DFT results

Calculations on trigonal PbSi3O8 (P3_221) with r²SCAN yield a net spin moment of 0.00 μB/atom.
Calculations on trigonal Rh3PtGa2 (P-3m1) with PET-OMat-S (machine-learned potential) yield a min. optical phonon freq. at Γ (imag. as negative) of 80.97 cm-1.
Calculations on tetragonal VPd7 (I4/mmm) with r²SCAN yield a mean atomic volume of 14.6 Å^3/atom.
With LDA, we obtain for the (11-20) face of η-Ti3N2 (R-3m) (d_slab = 7.5 Å) a workfunction of 3.22 eV.
With r²SCAN, we obtain for cubic TiNiCuAl (F-43m) (-0.5% isotropic strain within the (001) plane) a min. optical phonon freq. at Γ (imag. as negative) of 133.4 cm-1.
Calculations on V3GeC2 (P63/mmc) with r²SCAN yield a net spin moment of 0.00 μB/atom.
Calculations on trigonal Ba3Zr2TiO9 (P-3m1) with r²SCAN yield a root-mean-square displacement of oxygen along the c axis at 298 K of 0.086 Å and a u_rms of O perpendicular to c at 298 K of 0.086 Å.
With r²SCAN, we obtain for monoclinic Ba3EuPa2O9 (C2) a europium electric field gradient (Vzz) of -7.47 ×10²¹ V/m², an asymmetry parameter of the electric field gradient at Eu of 0.83, an absolute value of eQV_zz/h at the europium nucleus of 163 MHz and a highest Eu NQR frequency of 44.3 MHz.
With r²SCAN+rVV10, we obtain for monoclinic Mn2Te3 (C2/m) a volume magnetization μ0M of 0.71 T and a spin polarisation P(EF) of 96 %.
Calculations on cubic Cs2MnSnBr6 (Fm-3m) with r²SCAN+U+rVV10 yield an average atomic basin volume of cesium from Bader analysis of 40.3 Å³, an average atomic basin volume of manganese from Bader analysis of 12.1 Å³, an average atomic basin volume of tin from Bader analysis of 21.9 Å³ and an average atomic basin volume of bromine from Bader analysis of 38.6 Å³.
Calculations on rhombohedral RbSmO2 (R-3m) (uniaxial strain ε = +0.75% along [0001]) with HSE yield a theoretical band gap Eg of 0.00 eV.
With DD-RSH-CAM, we obtain for Hg-site Li in cubic Mg3HgSe4 (P-43m) (remark: further charges may be stable) a (+1/-1) defect level above the top of the valence band of 0.79 eV and a (+1/-1) defect level below the bottom of the conduction band of 2.25 eV.
With r²SCAN with HSE06 band edges, we obtain for a vanadium vacancy in triclinic BaV8O21 (P-1) (site multiplicity 2, Wyckoff letter i, coordinates 0.46, 0.18, 0.08) (remark: further charges may be stable) a number of unpaired electrons in the +1 charge state of 0.00 and a number of unpaired electrons in the -1 charge state of 2.
With r²SCAN, we obtain for LaRhPdIn2 (P4/nmm) a Fermi-level density of states of 0.57 per eV per atom.
With r²SCAN+U+rVV10, we obtain for rhombohedral Fr2VI6 (R-3m) an unscreened Drude plasma energy of 1.43 eV, a lowest principal unscreened plasma frequency of 1.38 eV, a ħω of the lowest plasmon of 0.88 eV, a transparency window width above the plasmon energy of 0.35 eV, a solar absorptivity of the opaque material of 84 % and a light transmittance τv of a 10 nm layer of 89 %.
With r²SCAN+rVV10, we obtain for a CrB-type NiB(111)/hexagonal MnTe(10-12) junction (remark: this method failed a lab check: work of separation) an interface separation energy of 1.14 J/m2.
With r²SCAN, we obtain for the (100) face of tetragonal Mn5Si2 (P4_12_12) (Mn termination above Si) a local magnetic moment of the topmost Mn atoms of 3.72 Bohr magnetons.
Calculations on orthorhombic AuGeSe (Pca2_1) with r²SCAN yield an unscreened plasma frequency of 3.33 eV, an rms electron group velocity at EF of 4.20 ×10⁵ m/s, a product of resistivity and mean free path of 21.8 ×10⁻¹⁶ Ω m², a lowest Drude plasma frequency of 2.86 eV, a Drude plasma energy (maximum over directions) of 3.80 eV and a resistivity–mean free path product along the best axis of 17.8 ×10⁻¹⁶ Ω m².
Calculations on an In vacancy adjacent to In-site Sn in cubic indium(III) phosphide (F-43m) with HSE (remark: Sn_In–v_In can rearrange into a lower defect) yield a magnetic moment (q = -1) of 1 Bohr magnetons and a magnetic moment (q = -2) of 0 Bohr magnetons.
With r²SCAN, we obtain for the (0001) surface of CaZrRuO6 (P-31c) (ending in Ca over 3 O and, on the other side, ending in 3 O over ZrRu) an averaged surface energy E_surf of 0.68 J/m2 and an isotropic part of the mean tensile surface stress of -2.0 N/m.
Calculations on Ba3Y2Ag2O5Te2 (Cmc21) with r²SCAN yield an elastic shear modulus of 32 GPa and an elastic modulus (E) of 84 GPa.
With r²SCAN+rVV10, we obtain for Ba3La3ScTe8 (R-3m) an absorption cross section per unit volume of a small sphere in water from 400 to 700 nm of 5.4 μm²/μm³ and an absorption cross section per unit volume of a small sphere in water from 700 to 1350 nm of 5.0 μm²/μm³.
Calculations on monoclinic PbZrGeO5 (C2/c) with r²SCAN shifted to the HSE06 gap yield a RI at 589 nm (along a) of 2.07, a RI (λ = 589 nm, ⊥ ab plane) of 2.10 and a real part of the refractive index for E ∥ b at 589 nm of 2.11.
Calculations on monoclinic Li2NiIn2O5 (C2/c) with r²SCAN yield a net spin moment of 0.00 μB/atom.